Computed values

Ca3BeN2O (P4/mmm), using the Sr3BeN2O cell parameters by HSE06 -> wavenumber of the lowest-lying optical phonon at the Brillouin zone centre (negative if imaginary) -51.65 cm-1
KInSb (C2/m) by PET-OMAD-S (machine-learned potential) -> Voigt–Reuss–Hill shear modulus 8.26 GPa, E_VRH 21.88 GPa, ν_VRH 0.325, longitudinal wave velocity of the polycrystalline aggregate 2.717 km s⁻¹, speed of sound (shear waves, polycrystal) 1.383 km s⁻¹, Debye temperature from elastic wave velocities 140.6 K
Nb4Pt5Ge5 (I-4) by r2SCAN -> ΔE(VB1–VB2) 0.07 eV
RbTmO2 (R-3m) by r2SCAN -> dω/dP of the highest-frequency phonon 5.1 cm-1/GPa, mode Grüneisen parameter γ(ω_max) 0.97, lowest mode gamma of vibrations at 50 cm-1 or higher 0.94, K0 94 GPa
Rb2YScS4 (P-3m1) by r2SCAN+D3(BJ) -> direction-averaged hole mass mh (harmonic mean) 0.675 m₀
orthorhombic Ag3Sn(100) contact on tetragonal AgTcO4(101) by r2SCAN+rVV10 with HSE06 band edges (remark: this method failed a lab check: a barrier's change between two metals on one substrate) -> electron injection barrier 0.26 eV, hole injection barrier 2.25 eV
MnSiN2 (Pna2_1) by r2SCAN -> second-order elastic constant C44 97.0 GPa, second-order elastic constant C55 79.1 GPa, second-order elastic constant C66 104 GPa
Mn3CrSe6 (R-3) by HSE06 -> calculated band-gap energy 0.00 eV
LaNi2Ge (P6_3/mmc) by r2SCAN -> unscreened Drude ħω_p 4.67 eV, smallest eigenvalue of the unscreened plasma frequency tensor 2.82 eV, lowest volume plasmon energy Ep 13.06 eV, plasmonic quality factor −ε1/ε2 at 633 nm 0.21, percentage of solar radiation absorbed by an opaque slab 43 %, luminous transmittance of a 10 nm thick film 34 %
ScZn2In (Cmcm) by r2SCAN -> electric field gradient Vzz at Sc -0.51 ×10²¹ V/m², (Vxx − Vyy)/Vzz at the Sc site 0.80, absolute value of the nuclear quadrupole coupling constant of scandium 2.73 MHz, highest NQR transition frequency for Sc 0.544 MHz, electric field gradient Vzz at Zn 3.08 ×10²¹ V/m², (Vxx − Vyy)/Vzz at the Zn site 0.17
W2Nb5 (R-3m) by HSE06 -> formation energy from the elements -0.02 eV per atom
C12H8O2N4 (C2/m) by r2SCAN+rVV10 shifted to the HSE06 gap -> refractive index at 589 nm for light polarized along b 1.64, n(589 nm) for E ⊥ bc 2.03, index of refraction for c-polarized light (589 nm) 2.97
cubic Li2O(111) grown on tetragonal Bi2O2Se(112) by r2SCAN+rVV10 -> ideal work of separation 0.85 J/m², shortest film–substrate distance 1.81 Å, dipole potential step across the interface -1.17 eV
Sc3Zr3MnAs2 (P-62m) by r2SCAN -> real relative permittivity (n² − k²) at 633 nm 1.2, Im(ε) at 633 nm 18
HfFeIr4Zn2 (P4/mmm), 193Ir Mössbauer parameters by r2SCAN -> isomer shift at Ir nuclei with respect to a metallic Ir absorber -0.37 mm/s
TiGe2/N-terminated diamond(100) by r2SCAN -> interfacial energy γ 2.52 J/m²